Simulation summary

Cu4Zr3Ge4 (space group Immm) | r2SCAN | D(E_F) 0.44 per eV per atom
Fe3MgP2 (space group C2/m) | r2SCAN | D(E_F) 0.35 per eV per atom